| Compound | Space group | Functional | Remark | Result |
|---|---|---|---|---|
| CrAs2 | Cmc21 | r2SCAN meta-GGA | - | unit cell volume 183.7 Å³; number of atoms in the cell 12 |
| TiHf3K4S8 | R-3m | DFT (PBEsol) | - | volume of the unit cell (hexagonal axes, 48 atoms) 1005 Å³ |
| Cd3S2Te | I-4m2 | WC | - | cell volume 334.1 Å³; number of formula units Z 2; volume per atom 27.84 Å³ |
| PdNi2CuIn6 | Pm | SevenNet-0 (machine-learned potential) | - | unit cell volume (Z = 1) 191.3 Å³ |
| Al6P4SbAs | C222 | PET-OMAD-S (machine-learned potential) | - | cell volume V 530.8 Å³; number of formula units Z 2; volume per atom 22.12 Å³ |
| CdBi2GeS6 | Pmn21 | r2SCAN+rVV10 | - | unit cell volume 490.8 Å³; number of formula units Z 2 |
| Co6MgSi2Ge4 | P-6m2 | r2SCAN meta-GGA | - | conventional cell volume (Z = 1) 160.9 Å³ |
| Ir2Ge3 | R-3c | r2SCAN meta-GGA | - | unit cell volume (hexagonal axes) 540.3 Å³; number of formula units Z 6 |
| Zn6Cd2S7Se | Cm | PET-MAD-S 1.6 (machine-learned potential) | - | unit cell volume 683.6 Å³; number of atoms in the cell 32; volume per atom 21.36 Å³ |
| PdCa2H4 | Pnma | HSEsol | - | unit cell volume 336.6 Å³; number of formula units Z 4; volume per atom 12.02 Å³ |
| θ-TaN | P-6m2 | MS2 | - | volume of the conventional unit cell 21.38 Å³; number of formula units Z 1 |
| Fe10Ga5Sn | Immm | r2SCAN meta-GGA | doubtful: it relaxed to a cell whose proportions differ from the given one's by over 8% | unit-cell volume (Z = 2) 422.5 Å³; volume per atom 13.20 Å³ |
| MoV8 | I4/mmm | r2SCAN meta-GGA | - | conventional cell volume (Z = 2) 245.2 Å³; volume per atom 13.62 Å³ |
| SnAlCuS4 | Imma | r2SCAN+rVV10 | - | volume of the conventional unit cell (28 atoms) 525.6 Å³; volume per atom 18.77 Å³ |
| Zn3PdBa3 | C2/m | r2SCAN meta-GGA | - | cell volume V 862.7 Å³; number of atoms in the cell 28 |
| Al | - | DFT-LDA | - | cell volume (4 atoms) 63.54 Å³ |
| Hf2YCsO6 | P4/mmm | DFT (PBE) | - | unit cell volume (10 atoms) 141.3 Å³; volume per atom 14.13 Å³ |
| FeV2Ti | Immm | r2SCAN meta-GGA | - | unit cell volume 103.9 Å³; number of formula units Z 2 |
| ZnGa2GeN4 | I-42m | r2SCAN meta-GGA | - | cell volume V (16 atoms) 181.4 Å³ |
| Zn2MgO3 | R3 | rigid-ion Morse (force field) | - | unit-cell volume (hexagonal axes) 423.8 Å³; number of formula units Z 6 |
| Ge3Pb4C5 | P3m1 | r2SCAN meta-GGA | - | cell volume 215.4 Å³; number of formula units Z 1 |
| Sn3Ir2RhAc3 | P-62m | r2SCAN meta-GGA | - | cell volume V 222.0 Å³; number of atoms in the cell 9; volume per atom 24.67 Å³ |
| Ruddlesden-Popper Mn2Sr3O7 | - | r2SCAN+U | - | volume of the conventional unit cell (Z = 2) 289.2 Å³; volume per atom 12.05 Å³ |
| UAs2 | P4/nmm | vdW-DF3-opt2 | - | volume of the unit cell 125.1 Å³; number of formula units Z 2 |